Computed values

Compound, Space group, System, Theory, Result
Ni2Mg3Y, C2/m, -, r²SCAN, "lightness (L*) 81; CIELAB a* (+ red, − green) 2; colour coordinate b* 3; CIE 1976 a,b chroma 3"
CuNb2CS2, P3m1, -, r²SCAN, shear modulus of elasticity 76.8 GPa; Young's modulus E 199 GPa; Poisson ratio 0.30; density 6.13 g/cc; bulk modulus under hydrostatic loading 163 GPa; AU 0.12
NiRu3Hf2, R-3m, -, HSE, calculated energy gap 0.00 eV
Al7P2As3Sb2, R3m, -1.5% biaxial strain in the (10-10) plane, PET-MAD-S 1.6 (machine-learned potential), softest optical mode frequency at q = 0 (negative if unstable) 35.64 1/cm